First-principles data

rhombohedral magnesium telluride (space group R-3m); r2SCAN+rVV10; E_hull: 71 meV per atom; cohesive energy per atom: 3.12 eV/atom; crystallographic density Dx: 3.81 g/cc; ΔHf (incl. SOC): -0.949 eV/atom [measured: MgTe (phase not stated): cohesive energy = 132 kcal/mol (four-coordinate structure); MgTe (wurtzite, P63mc): density = 3.85 g/cm³, formation enthalpy = -209.2 kJ/mol, or -1.084 eV/atom (298 K)]
SrCuTeF (space group P4/nmm), Y substituting for Sr, 12.5% Y; r2SCAN; lattice constant a: 4.233 Å; c-axis length: 9.087 Å; average distance from the impurity site to the 4 nearest atoms: 2.381 Å; change in average atomic volume: -1.621 %
tetragonal YNi4Sb2 (space group P42/mnm); r2SCAN; formation enthalpy: -0.41 eV/atom
NaBrF2 (space group R-3m); SOGGA; lowest zone-centre optic mode frequency (negative when imaginary): 133.5 cm^-1
cubic CaF2(111)/cubic KMgF3(100); r2SCAN+rVV10 with HSE06 band edges; valence-band offset (CaF2 minus KMgF3): -0.416 eV; conduction-band offset (CaF2 minus KMgF3): -0.721 eV
tetragonal NaSr2CmTi4O12 (space group P-42m); r2SCAN (remark: One compound that might be among its lowest competing phases, Na9Sr2Cm9Ti20O60 (structure by analogy, space group Pm, with 100 atoms in its primitive cell), went uncalculated, so the energy above the hull may be too low); E_hull: 16 meV per atom
cubic LaAlO3(110)/perovskite GdScO3(100); r2SCAN+rVV10 with HSE06 band edges (remark: 4f levels left out); valence-band offset (LaAlO3 minus GdScO3): 0.0474 eV; conduction-band offset (LaAlO3 minus GdScO3): -1.37 eV
orthorhombic ZrCoGe (space group Pnma), uniaxial ε_[010] = +2%, ε⊥ = 0; r2SCAN; mean distance to the closest neighbouring atom: 2.515 Å; distance from zirconium to the closest atom in its first coordination shell: 2.749 Å; maximum first-shell bond length around zirconium: 3.537 Å
monoclinic La2NiRhO6 (space group P21/c); r2SCAN+U; net magnetic moment μ: 0.00 μ_B/atom
monoclinic Zr2TiSe6 (space group C2/m); r2SCAN + SOC (remark: The undoped crystal's own electrons and holes change the coefficient by 10 μV/K or more up to 10¹⁹ per cm³ at 300 K, up to 10²⁰ at 600 K and up to 10²⁰ at 900 K, and the second set's often at heavier doping and lower temperature too. Those values hang on the gap, and on giving electrons and holes the same relaxation time. r2SCAN usually makes a gap too narrow. HSE06 gives these bands a gap of 0.47 eV); Seebeck coefficient S of the undoped material in its most conductive direction at 300 K: 12 μV/K; Seebeck coefficient S of the undoped material in its most conductive direction at 600 K: -28 μV/K; Seebeck coefficient S of the undoped material in its most conductive direction at 900 K: -28 μV/K; intrinsic S at T = 300 K along the principal axis with the second-largest σ: 138 μV/K; intrinsic S at T = 600 K along the principal axis with the second-largest σ: 89 μV/K; intrinsic S at T = 900 K along the principal axis with the second-largest σ: 76 μV/K
orthorhombic Cs4AuCl3 (space group Cmmm); r2SCAN+rVV10; mean atomic volume: 42.4 A^3/atom
tetragonal ordered Sc0.8In0.2N (space group I4/m); PBEsol; electron effective mass m*: 0.56 m_0